Calculated properties

Formula, Space group, System, Method, Remark, Result
CeRh₂Sn₂, "P4/nmm, No. 129", -, r²SCAN, -, E_form -0.8 eV atom⁻¹
Tm2In, P63/mmc, -, r²SCAN, -, DOS at the Fermi level 0.96 per eV per atom
Ca₂MnN₂, "C2/m, No. 12", -, r²SCAN, -, distance to the convex hull 25 meV atom⁻¹; cohesive energy 4.34 eV atom⁻¹; mass per unit volume 3.48 g/cc
ClO₂SbSr, "Cmcm, No. 63", at a temperature of 300 K, r²SCAN, -, "single-grain lattice thermal conductivity κl (a axis, 100 nm grain) 2.8 W/(m·K); intragrain lattice thermal conductivity along b for a grain size of 100 nm 1.1 W/(m·K); c-axis lattice thermal conductivity of a single 100 nm grain 6.9 W/(m·K)"
forsterite (Mg₂O₄Si), "Pnma, No. 62", H interstitial, HSE06, -, charge-state transition level (1+/1-) referenced to the VBM 4.46 eV; charge-state transition level (1+/1-) under the CBM 2.23 eV
F₇O₄Y₅, "Aea2, No. 41", -, r²SCAN, -, hole effective mass along [001] 0.75 m0; hole effective mass along [100] 16 m0
PbS₆Sr₅, "C2/m, No. 12", -, HSE06, -, calculated E_gap 3.4 eV
Ag₂KO₄V, "I-42m, No. 121", pressure: 2.5 GPa, PBEsol, -, mean atomic volume 14 Å3/atom
Mg2PbN, P-3m1, -, HSE06, -, calculated E_gap 0.0 eV
Li5Ba6Cu5MgGe4Si2S24, P2, -, r²SCAN, -, mean atomic volume 23 Å3/atom
Pb₅S₄Se, "I4/mmm, No. 139", -, r²SCAN+rVV10, -, energy spacing of the two uppermost valence bands 0.20 eV
C₁₈H₁₄OS₂, "P-1, No. 2", -, r²SCAN+rVV10, -, NN C–H separation 1.08 Å; C–C nearest-neighbor distance 1.37 Å; NN C–O separation 1.37 Å; NN C–S separation 1.71 Å
Hg₂O₇V₂, "Pnma, No. 62", -, r²SCAN, -, distance to the convex hull 0.0 meV atom⁻¹; cohesive energy 4.50 eV atom⁻¹; mass per unit volume 7.26 g/cc; ΔEf with SOC -1.756 eV atom⁻¹
Sr3Rh4Pb13, Pm-3n, -, r²SCAN, -, dip position in the reflection spectrum 430 nm; minimum reflectance of the dip 54 %
AsBePSn, "I2₁2₁2₁, No. 24", -, r²SCAN, -, normalized first moment of the occupied As 4p projected density of states about the VBM -3.00 eV; 3p orbital population per P atom (occupied states) 3.6; normalized first moment of the occupied P 3p projected density of states about the VBM -3.22 eV
AuS₃SrY, "Cmcm, No. 63", -, evGW0@r²SCAN, -, calculated E_gap 2.7 eV
Cl₆CsInTh, "P-31c, No. 163", -, HSE06, -, calculated Eg (direct) 4.94 eV; calculated SOC-corrected band gap 4.89 eV; calculated SOC-corrected minimum direct gap 4.89 eV
Al₂Pd₈S, "C2/m, No. 12", -, r²SCAN, -, color coordinate L* 77; redness (a*) 0.00; b* value 4; CIELAB chroma C* 4
BeNaSb, "P6₃/mmc, No. 194", -, "AMSET without the carriers' screening of phonons (r²SCAN's bands fitted to HSE06's, with spin-orbit coupling)", -, "μh (AMSET, 900 K) 26 cm² V⁻¹ s⁻¹; maximum p-type power factor at 900 K from AMSET 20.1 μW/(cm K²); AMSET thermopower at 900 K for 10¹⁹ cm⁻³ hole doping 384 μV/K; p-type zT_max at 900 K for an assumed κ_lat 0.78; AMSET hole mobility along the second-best axis at 900 K 38 cm² V⁻¹ s⁻¹; polar optical phonon scattering rate of holes in the pure crystal at 900 K 160.0 per ps"
As₂SiSr, -, "(110)-oriented slab, film thickness ~10 Å, plane indexed on the ordered lattice, P replacing the outermost As atoms", HSE06, -, CBM depth below vacuum 2.8 eV
Cd₄S₃Te, "R3m, No. 160", electron transport, HSE06+SOC, -, maximum PF/τ at 300 K 1.5 ×10¹⁰ W/(m K² s); maximum PF/τ at 600 K 4.2 ×10¹⁰ W/(m K² s); maximum PF/τ at 900 K 7.5 ×10¹⁰ W/(m K² s)
Pb₃S₃SeSn(11-20) surface, "R3m, No. 160", film 10.4 angstroms in thickness, HSE06, doubtful: the cell's symmetry or starting geometry may have kept it from a lower structure, calculated E_gap 1.2 eV
As₄Ca₃Ge₂, "P2₁/c, No. 14", "Se on the As site, 4e site, x = 0.0, y = 0.56, z = 0.75, in the growth limit that most favours the defect", r²SCAN with HSE06 band edges, further charges may be stable, defect formation energy of the +1 charge state for EF at the valence band edge 0.30 eV; defect formation energy of the -1 charge state for EF at the valence band edge 2.34 eV
YGa6 on AlGaSb2(001), -, -, r²SCAN with HSE06 band edges, this method failed its lab check, n-type SBH 0.22 eV; p-type SBH 0.63 eV
C₁₇H₁₂O₄, "P-1, No. 2", -, r²SCAN+rVV10, -, average electron effective mass 7.70 m0
F₆NaRb₄, "R-3c, No. 167", -, r²SCAN, -, calculated E_CBM − E_VBM in the gapped spin channel 7.24 eV
CdHg₃Se₄, "Pm-3m, No. 221", -, r²SCAN, -, mass per unit volume 9.107 g/cc; mean nearest-neighbour distance 2.863 Å; length of lattice vector a 5.727 Å; average distance from Cd to its 6 nearest neighbors 2.863 Å; average distance from Hg to its 6 nearest neighbors 2.863 Å
H₄KLiN₂, "Pnma, No. 62", -, HSE06, -, calculated E_gap 4.1 eV
InGa7Sb8, F-43m, Ga 2p3/2 core level, HSE06, -, core-level binding energy referenced to the VBM 1113.95 eV
Ca₃I₂N₂Yb, "P3m1, No. 156", -, r²SCAN shifted to the HSE06 gap, -, index of refraction at 589 nm for light polarized perpendicular to the c-axis 2.39; refractive index for 589 nm light polarised parallel to the c-axis 2.76
CeCr₄Mn₃O₁₂, "Im-3, No. 204", -, r²SCAN+U, -, opposite-spin valence band edge below the VBM 0.95 eV; energy of the other spin channel's band edge above the conduction band minimum 0.94 eV
HgPbSe₂, "P-4m2, No. 115", "biaxial ε∥ = +3%, (110) plane", PET-OMat-S (machine-learned potential), -, mean atomic volume 36 Å3/atom